Calculated properties

Crystal	Symmetry	System	Method	Result
MnP-type WP	Pnma	(100) surface, ending in P over W	r²SCAN	shift of the outer P atoms toward the vacuum, relative to the slab midplane -0.15 angstrom
Ge2TeSe	Pm	(010) surface, ending in half a plane of GeTe over GeSe	r²SCAN+rVV10	shift of the outer Ge atoms toward the vacuum, relative to the slab midplane -0.42 angstrom; shift of the outer Te atoms toward the vacuum, relative to the slab midplane 0.11 angstrom
(001)-oriented C4H16I4N2O2Pb surface	P21/c	outermost layer H, subsurface HI	r²SCAN+rVV10	shift of the outer H atoms toward the vacuum, relative to the slab midplane 0.13 angstrom
(10-10)-oriented Lu2In surface	P63/mmc	outermost layer half a plane of Lu, subsurface LuIn	r²SCAN	shift of the outer Lu atoms toward the vacuum, relative to the slab midplane -0.33 angstrom
(100)-oriented PtSnTe surface	Pca21	outermost layer SnTe, subsurface 2 Pt	r²SCAN	shift of the outer Te atoms toward the vacuum, relative to the slab midplane 0.06 angstrom; shift of the outer Sn atoms toward the vacuum, relative to the slab midplane -0.28 angstrom
(100)-oriented Heusler Ni2MnIn surface	-	outermost layer half a plane of Ni, subsurface MnIn	r²SCAN	shift of the outer Ni atoms toward the vacuum, relative to the slab midplane -0.32 angstrom
(110)-oriented Ti2Rh6B surface	Fm-3m	outermost layer 2 Rh, subsurface Ti2Rh2B	r²SCAN	shift of the outer Rh atoms toward the vacuum, relative to the slab midplane -0.19 angstrom
WNi4P16	C2/c	(001) surface, ending in P over P and NiP	r²SCAN	shift of the outer P atoms toward the vacuum, relative to the slab midplane -0.09 angstrom
(101)-oriented BaBiO2Cl surface	Cmcm	outermost layer O, subsurface BaBiCl	r²SCAN	shift of the outer O atoms toward the vacuum, relative to the slab midplane 0.11 angstrom
(112)-oriented BaSr2AlO4F surface	I4/mcm	outermost layer half a plane of Al2F2, subsurface O	r²SCAN	shift of the outer F atoms toward the vacuum, relative to the slab midplane -0.12 angstrom; shift of the outer Al atoms toward the vacuum, relative to the slab midplane -0.41 angstrom
(100)-oriented Na3NiH5 surface	Cmcm	outermost layer NaH, subsurface NaNiH3	r²SCAN	shift of the outer H atoms toward the vacuum, relative to the slab midplane -0.06 angstrom; shift of the outer Na atoms toward the vacuum, relative to the slab midplane -0.18 angstrom
(111)-oriented thiospinel copper thiochromite surface	-	outermost layer half a plane of Cr, subsurface Cu	r²SCAN	shift of the outer Cr atoms toward the vacuum, relative to the slab midplane -0.29 angstrom
(01-11)-oriented Ag2CrO2 surface	P-3m1	outermost layer O, subsurface Ag	r²SCAN	shift of the outer O atoms toward the vacuum, relative to the slab midplane -0.04 angstrom
B-type AlP3O9	P21/c	(010) surface, ending in O over PO3	r²SCAN	shift of the outer O atoms toward the vacuum, relative to the slab midplane 0.14 angstrom
(100)-oriented spinel CdRh2O4 surface	-	outermost layer half a plane of Cd, subsurface 2 O	r²SCAN	shift of the outer Cd atoms toward the vacuum, relative to the slab midplane -0.60 angstrom
BaRu2Ge2	Fddd	(001) surface, ending in half a plane of Ru over BaGe2	r²SCAN	shift of the outer Ru atoms toward the vacuum, relative to the slab midplane -0.16 angstrom
beta-BiFeO3	Pnma	(110) surface, ending in Bi over half a plane of O, O and O	r²SCAN+U	shift of the outer Bi atoms toward the vacuum, relative to the slab midplane -0.01 angstrom
(010)-oriented C49 hafnium disilicide surface	-	outermost layer Si, subsurface Hf	r²SCAN	shift of the outer Si atoms toward the vacuum, relative to the slab midplane -0.21 angstrom
Mg	Im-3m	(211) surface, ending in half a plane of Mg over Mg	r²SCAN	shift of the outer Mg atoms toward the vacuum, relative to the slab midplane -0.06 angstrom
(110)-oriented LaPd surface	Cmcm	outermost layer Pd, subsurface La	r²SCAN	shift of the outer Pd atoms toward the vacuum, relative to the slab midplane -0.36 angstrom
BaAg2SnS4	I222	(011) surface, ending in half a plane of Ba over S	r²SCAN	shift of the outer Ba atoms toward the vacuum, relative to the slab midplane -0.54 angstrom
ZrSb2	Pnnm	(100) surface, ending in Sb over Zr	r²SCAN	shift of the outer Sb atoms toward the vacuum, relative to the slab midplane 0.09 angstrom
(101)-oriented Ti3Cu4 surface	I4/mmm	outermost layer half a plane of Ti, subsurface Cu and Ti	r²SCAN	shift of the outer Ti atoms toward the vacuum, relative to the slab midplane -0.15 angstrom
Ca2Pd2Ga	C2/c	(001) surface, ending in half a plane of Ga over Ca	r²SCAN	shift of the outer Ga atoms toward the vacuum, relative to the slab midplane -0.21 angstrom